According to r²SCAN, BaPt₃Cu₂ (P6/mmm) has a share of the equilibrium shape on {0001} of 4.2 %.